{"formula": "bixbyite In2O3", "sg": "Ia-3", "case": "interstitial F (F_i) diffusion, singly negative", "xc": "HSE06", "migration barrier in all three dimensions [eV]": 1.78}
{"formula": "wurtzite AlN", "case": "interstitial As (As_i) diffusion, singly negative", "xc": "CCSD(T) embedded in RPA+", "remark": "this method missed its lab check", "migration energy for three-dimensional diffusion [eV]": 1.69}
{"formula": "SmMgIn", "sg": "P-62m", "case": "In migration by the interstitial mechanism, path: the easiest", "xc": "r2SCAN on a learned potential's paths", "migration barrier Em [eV]": 0.60}
{"formula": "rhombohedral LaAlO3", "case": "O vacancy diffusion, doubly positive", "xc": "RPA+ on HSE06's orbitals", "remark": "not checked against measurements", "barrier height for a single migration step of 2.68 Å (shortest jump length) [eV]": 0.74}
{"formula": "SrTiO3", "case": "F migration by the interstitial mechanism, tetragonal, charge -1", "xc": "HSE06", "remark": "this method missed its lab check", "migration barrier in the (1 1 0) plane [eV]": 0.90}
{"formula": "ordered zincblende SiGe", "case": "interstitial H (H_i) diffusion, singly negative", "xc": "RPA+ on r2SCAN's orbitals", "migration energy for three-dimensional diffusion [eV]": 0.89}
{"formula": "ordered zincblende InGaAs2", "case": "interstitial F (F_i) diffusion, singly negative", "xc": "RPA+ on HSE06's orbitals", "remark": "The lowest form's or the saddle's largest moves, in the smaller cell and then in HSE06, add up to over 0.8 Å, so HSE06's value is less sure; The program warned of gap_may_close; not checked against measurements", "migration barrier in the (0 0 1) plane [eV]": 0.69}
{"formula": "3C-SiC", "case": "interstitial Pt (Pt_i) diffusion, doubly positive", "xc": "RPA+ on r2SCAN's orbitals", "remark": "this method missed its lab check", "migration energy for three-dimensional diffusion [eV]": 2.02}
{"formula": "wurtzite GaN", "sg": "P63mc", "case": "interstitial Pt (Pt_i) diffusion, net charge 0", "xc": "HSE06", "migration barrier in the (0 0 1) plane [eV]": 1.16}
{"formula": "diamond-cubic Ge", "sg": "Fd-3m", "case": "interstitial Ag (Ag_i) diffusion, singly positive", "xc": "r2SCAN", "migration barrier in all three dimensions [eV]": 0.25}
{"formula": "hexagonal BN", "sg": "P63/mmc", "case": "interstitial Ga (Ga_i) diffusion, singly positive", "xc": "r2SCAN", "migration barrier in the (0 0 1) plane [eV]": 0.22}
{"formula": "Y2O3", "case": "Co migration by the interstitial mechanism, bixbyite, charge +1, unpaired electrons: 2", "xc": "r2SCAN", "remark": "this method missed its lab check", "migration energy for three-dimensional diffusion [eV]": 1.05}